Calculated properties

formula  symmetry  system  theory  result
AgBa2O6Re  Fm-3m  -  vdW-DF3-opt2  lowest zone-center optical phonon frequency (negative if imaginary) -143.3 cm^-1
K2NaHTe  P4/mmm  -  r2SCAN+rVV10 shifted to the HSE06 gap  computed absorption threshold measured from the band-gap energy 0.99 eV; E_onset (direct absorption, α = 10/μm) 3.79 eV; 589 nm absorption coefficient due to k-conserving transitions 0.00 per μm; theoretical maximum power conversion efficiency of a 0.5 μm thick solar cell from direct absorption 1.0 %
Au3CsRb2  P4/mmm  -  r2SCAN meta-GGA  r2SCAN band gap without spin-orbit coupling 0.77 eV
BaTe3  P-42_1m  -  r2SCAN meta-GGA  powder d_eff 43.7 pm/V; largest nonlinear optical coefficient d with fundamental and second harmonic polarised in the same direction 59.7 pm/V; nonlinear optical Miller delta δM 0.040 pm/V
IrBiP  P21/c  at 600 K  r2SCAN meta-GGA  median free path of the heat carriers 64 nm; thermal-conductivity-weighted median phonon group velocity 2.3 km s⁻¹; median lifetime of heat-carrying phonons 28 ps
GeS  P21/m  -  r2SCAN+rVV10  distance between the nearest germanium and sulfur atoms 2.41 Å
Br6KMo  C2/c  -  HSE06 hybrid DFT  computed smallest direct band-gap energy Eg,dir 0.87 eV
AsC2SZr4  P-6m2  -  r2SCAN meta-GGA  position of the reflectivity dip 530 nm; reflectivity at the dip 37 %
CuZrTiO5  P212121  at 300 K  r2SCAN meta-GGA  third-order force as a percentage of the second-order force for classical thermal displacements 15; percent 4-phonon contribution to τ⁻¹ of heat-carrying phonons 6; 100 × κC/(κP + κC) 23
ZnV2O6(001) (C2/m)/Ga2AsP(100) (P-4m2) [zincblende (110)] heterostructure  -  -  r2SCAN+rVV10 with HSE06 band edges  valence band discontinuity ΔEv (positive if higher in ZnV2O6) -2.28 eV; conduction band discontinuity ΔEc (positive if higher in ZnV2O6) -0.46 eV
TiNbV4  F-43m  -  r2SCAN meta-GGA  second-order elastic constant C11 199 GPa; second-order elastic constant C12 152 GPa; second-order elastic constant C44 17.6 GPa
Al4NPSb2  R3m  -  DFT (PBEsol)  mean atomic volume 21.8 Å³ per atom